First-principles data

KTl3(SeO3)2 (C2/m) | r²SCAN | energy above the hull (EAH) 12 meV per atom | crystal binding energy relative to isolated atoms 3.51 eV atom⁻¹ | volumetric mass density 6.33 g/cc | DFT+SOC formation energy -1.033 eV atom⁻¹
RbAgOsBr6 (C2) | r2SCAN+rVV10 | energy above the hull (EAH) 84 meV per atom | crystal binding energy relative to isolated atoms 3.00 eV atom⁻¹ | volumetric mass density 4.75 g/cc | DFT+SOC formation energy -0.623 eV atom⁻¹
Mg3PtH6 (Cmc21) | r²SCAN | energy above the hull (EAH) 119 meV per atom | crystal binding energy relative to isolated atoms 2.74 eV atom⁻¹ | volumetric mass density 4.73 g/cc | DFT+SOC formation energy -0.249 eV atom⁻¹
Ba2ZnGe2O7 (P-421m) | r²SCAN | energy above the hull (EAH) 0.0 meV per atom | crystal binding energy relative to isolated atoms 5.15 eV atom⁻¹ | volumetric mass density 5.09 g/cc
Na4MnN3 (C2/c) | r²SCAN | energy above the hull (EAH) 0.0 meV per atom | crystal binding energy relative to isolated atoms 3.03 eV atom⁻¹ | volumetric mass density 2.62 g/cc
Eu2AtBr3 (P63mc) | r2SCAN+rVV10 | energy above the hull (EAH) 62 meV per atom | volumetric mass density 5.53 g/cc | DFT+SOC formation energy -2.049 eV atom⁻¹
Cs2HgH2Br6 (C2/m) | r2SCAN+rVV10 | energy above the hull (EAH) 48 meV per atom | crystal binding energy relative to isolated atoms 2.42 eV atom⁻¹ | volumetric mass density 4.59 g/cc | DFT+SOC formation energy -0.978 eV atom⁻¹
Na3Rh2NpS6 (C2/m) | r²SCAN | energy above the hull (EAH) 48 meV per atom | crystal binding energy relative to isolated atoms 4.25 eV atom⁻¹ | volumetric mass density 5.07 g/cc | DFT+SOC formation energy -1.223 eV atom⁻¹
CsRbPbCl4 (I4mm) | r2SCAN+rVV10 | energy above the hull (EAH) 57 meV per atom | crystal binding energy relative to isolated atoms 3.33 eV atom⁻¹ | volumetric mass density 3.59 g/cc | DFT+SOC formation energy -1.869 eV atom⁻¹
CeCmV2O8 (I-4m2) | r2SCAN+U | energy above the hull (EAH) 2 meV per atom | volumetric mass density 5.87 g/cc | total moment μ_tot 8 μB per formula unit
LiMgHgF6 (C2/c) | r²SCAN | energy above the hull (EAH) 49 meV per atom | crystal binding energy relative to isolated atoms 3.51 eV atom⁻¹ | volumetric mass density 5.38 g/cc | DFT+SOC formation energy -2.510 eV atom⁻¹
Tl3PaV2Se6 (C2/m) | r2SCAN+rVV10 | energy above the hull (EAH) 0.0 meV per atom | crystal binding energy relative to isolated atoms 4.34 eV atom⁻¹ | volumetric mass density 7.78 g/cc | DFT+SOC formation energy -0.980 eV atom⁻¹